SrMgO2 (P4/nmm) by HSE -> cell volume (8 atoms) 109.5 Å³
PdPtS4 (P2/m) by SCAN+rVV10 -> cell volume 110.4 Å³, number of formula units Z 1
TiNb7N8 (Cmmm) by r²SCAN -> cell volume (32 atoms) 338.9 Å³, volume per atom 10.59 Å³
Rb2KTeF (#123) by GGA-PBEsol -> cell volume 156.9 Å³, number of formula units Z 1
NaSrNbVO6 (#4) by r²SCAN -> cell volume 236.6 Å³, number of formula units Z 2, volume per atom 11.83 Å³
BiHgO2I (#99) by r2SCAN+D4 -> cell volume (5 atoms) 116.6 Å³, volume per atom 23.33 Å³
AlTi4N5 (#166) by DFT-LDA -> cell volume (hexagonal axes, Z = 6) 534.0 Å³
RbBiZnS3 (P21/m) by r2SCAN+rVV10 -> cell volume 336.6 Å³, number of atoms in the cell 12, volume per atom 28.05 Å³
TiNbN2 (I41/amd) by GGA-PBE -> cell volume (16 atoms) 164.9 Å³, volume per atom 10.30 Å³
Cr3Pt3Au2 (#65) by PET-OMat-S (machine-learned potential) (remark: not the ground state) -> cell volume 251.8 Å³, number of atoms in the cell 16
B2PAs (#122) by GGA-PBEsol -> cell volume 200.7 Å³, number of atoms in the cell 16
orthorhombic lanthanum tantalate by r2SCAN+SOC -> cell volume (Z = 4) 328.2 Å³
HfRh6Ga (P4/mmm) by PET-OMat-S (machine-learned potential) -> cell volume 118.2 Å³, number of formula units Z 1
K4TlBr5 (#87) by r2SCAN+rVV10 -> cell volume (20 atoms) 703.8 Å³
MnPdPt (#62) by r²SCAN -> cell volume 178.2 Å³, number of formula units Z 4
Mo2O2ICl7 (P1) by vdW-DF-C09 -> cell volume 271.3 Å³, number of atoms in the cell 12, volume per atom 22.61 Å³